First-principles data

Q: What does r2SCAN give for BiGa$_{2}$BO$_{6}$ in C2/c?
A: The Bader partial charge averaged over Bi sites is 2.07 e, the Bader partial charge averaged over Ga sites is 1.96 e, the Bader partial charge averaged over B sites is 2.45 e and the Bader partial charge averaged over O sites is -1.41 e.

Task: estimate the r2SCAN result for Y3FeSe in P21/m.
Answer: Bader partial charge averaged over Y sites 1.17 e, Bader partial charge averaged over Fe sites -1.72 e and Bader partial charge averaged over Se sites -1.60 e

Q: What does r2SCAN give for yttrium molybdenum oxide (Y$_{2}$Mo$_{3}$O$_{12}$) in P$\bar{4}$2$_{1}$m?
A: The Bader partial charge averaged over Y sites is 2.35 e, the Bader partial charge averaged over Mo sites is 2.76 e and the Bader partial charge averaged over O sites is -1.08 e.

Task: estimate the r2SCAN result for Bi2SnF8 in C2/m.
Answer: Bader partial charge averaged over Bi sites 2.28 e, Bader partial charge averaged over Sn sites 1.70 e and Bader partial charge averaged over F sites -0.78 e

Q: What does r2SCAN give for the Y-Sc-In compound YSc$_{2}$In$_{9}$ in P4/mmm?
A: The Bader partial charge averaged over Y sites is 1.46 e, the Bader partial charge averaged over Sc sites is 1.38 e and the Bader partial charge averaged over In sites is -0.47 e.

Task: estimate the r2SCAN result for Eu2NiRhIn4 in Amm2.
Answer: Bader partial charge averaged over Eu sites 1.25 e, Bader partial charge averaged over Ni sites -0.77 e, Bader partial charge averaged over Rh sites -1.16 e and Bader partial charge averaged over In sites -0.14 e

Task: estimate the r2SCAN result for SrCu in Pnma.
Answer: Bader partial charge averaged over Sr sites 1.21 e and Bader partial charge averaged over Cu sites -1.21 e

Q: What does r²SCAN+rVV10 give for Sn2Se2S in Immm?
A: The Bader partial charge averaged over Sn sites is 1.19 e, the Bader partial charge averaged over Se sites is -0.74 e and the Bader partial charge averaged over S sites is -0.90 e.

Q: What does r2SCAN give for Sr$_{2}$AgO$_{2}$F$_{2}$ in I4/mmm?
A: The Bader partial charge averaged over Ag sites is 0.82 e, the Bader partial charge averaged over Sr sites is 1.66 e, the Bader partial charge averaged over O sites is -1.21 e and the Bader partial charge averaged over F sites is -0.87 e.

Task: estimate the r2SCAN result for LaNi3Ga in Imma.
Answer: Bader partial charge averaged over La sites 1.50 e, Bader partial charge averaged over Ni sites -0.47 e and Bader partial charge averaged over Ga sites -0.08 e

Q: What does r²SCAN+rVV10 give for AsIF3 in Pc?
A: The Bader partial charge averaged over As sites is 2.06 e, the Bader partial charge averaged over I sites is 0.04 e and the Bader partial charge averaged over F sites is -0.70 e.

Q: What does r2SCAN give for the Ba-Pt-Cu compound Ba$_{2}$Pt$_{2}$Cu in Immm?
A: The Bader partial charge averaged over Ba sites is 1.20 e, the Bader partial charge averaged over Pt sites is -1.12 e and the Bader partial charge averaged over Cu sites is -0.16 e.

Task: estimate the r2SCAN result for the Y-Sn compound YSn in Pnma.
Answer: Bader partial charge averaged over Y sites 1.52 e and Bader partial charge averaged over Sn sites -1.52 e